Simulation summary

Compound  Space group  Theory  Density [g/cm³]  Cohesive energy [eV/atom]
B3PS6  R3  r2SCAN+rVV10  1.72  4.45